Calculated properties

Cr3Si-type Mo3Al by LDA -> conventional cell volume (Z = 2) 116.5 Å³